crystal; symmetry; method; result
Ca2PdF6; Cmce; r2SCAN; "elastic constant (C11) 171 GPa; elastic constant (C12) 60.7 GPa; elastic constant (C13) 60.6 GPa; elastic constant (C22) 123 GPa; elastic constant (C23) 57.9 GPa; elastic constant (C33) 126 GPa"
Co2Sc2O7; I41/a; r2SCAN+U; elastic constant (C16) 0.6 GPa